{"formula": "YAlO2S", "sg": "P4mm, tetragonal", "xc": "SevenNet-l3i5+D3(BJ) (machine-learned potential)", "single-crystal elastic constant C44 [GPa]": 48.93, "Hill-averaged Poisson ratio": 0.265, "polycrystalline longitudinal elastic wave velocity vl [km/s]": 7.149, "shear sound speed (polycrystalline) [km/s]": 4.041, "elastic Debye temperature θD [K]": 550.5}